Computed values

C₄HfV₂W (space group #12) was studied in DFT-PBEsol, where its volume of the unit cell (16 atoms) equals 159.2 Å³.
S₃SeTaW (space group #156) was studied in optB88-vdW, where its volume of the unit cell equals 118.4 Å³ and its number of atoms in the cell equals 6.
Within r2SCAN+U, PbTiO3 (space group Fd-3m) is found to have a volume of the unit cell (80 atoms) of 1080 Å³ and a volume per atom of 13.50 Å³.
Within rev-vdW-DF2, BaTiP2 (space group R-3m) is found to have a volume of the unit cell (hexagonal axes, 12 atoms) of 274.4 Å³.
BaHO₂V (space group #123) was studied in DFT-r2SCAN, where its volume of the unit cell equals 62.47 Å³ and its number of formula units Z equals 1.
BN (space group #194) was studied in DFT-r2SCAN, where its volume of the unit cell equals 37.28 Å³ and its number of formula units Z equals 2.
CoFeNi (space group #44) was studied in DFT-PBEsol, where its volume of the unit cell equals 63.94 Å³, its number of formula units Z equals 2 and its volume per atom equals 10.66 Å³.
Ba3SnO (space group Imma) was studied in optPBE-vdW, where its volume of the unit cell (20 atoms) equals 660.6 Å³.
HfTa2Mo (space group P4/mmm) was studied in DFT-r2SCAN, where its volume of the unit cell (4 atoms) equals 73.44 Å³.
Within DFT-r2SCAN, Al₃GaN₄ (space group #31) is found to have a volume of the unit cell of 170.4 Å³ and a number of atoms in the cell of 16.
Within MACE-MPA-0+D3(BJ) (machine-learned potential), half-Heusler TiNiSn (space group F-43m) is found to have a volume of the unit cell of 203.4 Å³, a number of atoms in the cell of 12 and a volume per atom of 16.95 Å³.
Cr₂MnMo (space group #166) was studied in DFT-r2SCAN (remark: doubtful), where its volume of the unit cell (hexagonal axes) equals 161.7 Å³ and its number of formula units Z equals 3.
Within r2SCAN-L, BiNiSc₂ (space group #38) is found to have a volume of the unit cell of 169.5 Å³ and a number of atoms in the cell of 8.
Within DFT-PBE, InAlN2 (space group I41/amd) is found to have a volume of the unit cell of 174.1 Å³ and a number of atoms in the cell of 16.
Within DFT-HSE06, CsO₃Pa (space group #148) is found to have a volume of the unit cell (hexagonal axes) of 658.8 Å³ and a number of atoms in the cell of 30.
Within HSEsol, AlI₄Tl (space group #31) is found to have a volume of the unit cell (Z = 2) of 523.1 Å³.
Within DFT-r2SCAN, Ag₂I₄Pb (space group #97) is found to have a volume of the unit cell of 488.9 Å³ and a number of atoms in the cell of 14.
Within DFT-r2SCAN, B₆N₅Sb (space group #8) is found to have a volume of the unit cell of 193.2 Å³ and a number of atoms in the cell of 24.
Within rMS-RPBEl, GeHfMg₂Se₆ (space group #146) is found to have a volume of the unit cell (hexagonal axes) of 721.1 Å³ and a number of formula units Z of 3.
Within DFT (LDA), As₃GaIn₂ (space group #156) is found to have a volume of the unit cell of 153.5 Å³ and a number of atoms in the cell of 6.
Fe₄InTa (space group #216) was studied in DFT-r2SCAN, where its volume of the unit cell (24 atoms) equals 331.0 Å³ and its volume per atom equals 13.79 Å³.
MgSSeTe₂Zn₃ (space group #38) was studied in DFT-PBEsol, where its volume of the unit cell equals 403.7 Å³ and its number of atoms in the cell equals 16.
Cs2NaMnH6 (space group P-3m1) was studied in DFT-PBEsol, where its volume of the unit cell equals 185.4 Å³, its number of formula units Z equals 1 and its volume per atom equals 18.54 Å³.
Al₅NbPtRu₅ (space group #119) was studied in HSEsol+SOC, where its volume of the unit cell (24 atoms) equals 321.7 Å³.
GeO₈Si₃ (space group #115) was studied in rigid-ion Morse (force field), where its volume of the unit cell equals 215.1 Å³ and its number of formula units Z equals 1.
Within DFT (LDA), TaW₅ (space group #65) is found to have a volume of the unit cell of 187.9 Å³ and a number of atoms in the cell of 12.
Within r2SCAN+rVV10, Na₃Sc₂Te₆Ti (space group #12) is found to have a volume of the unit cell of 670.3 Å³, a number of atoms in the cell of 24 and a volume per atom of 27.93 Å³.
Within PET-OMat-S (machine-learned potential), Hg₂MgS₃ (space group #9) is found to have a volume of the unit cell of 613.4 Å³ and a number of formula units Z of 4.
Within DFT-PBEsol, Nb3Mo5 (space group C2) is found to have a volume of the unit cell (16 atoms) of 256.9 Å³.
Pd (space group Fm-3m) was studied in DFT-r2SCAN, where its volume of the unit cell (4 atoms) equals 59.84 Å³.
Al₄O₇Sr (space group #62) was studied in DFT-r2SCAN, where its volume of the unit cell (48 atoms) equals 660.0 Å³.
Within DFT-r2SCAN, Cs2As2H5 (space group Cc) is found to have a volume of the unit cell (Z = 4) of 818.3 Å³ and a volume per atom of 22.73 Å³.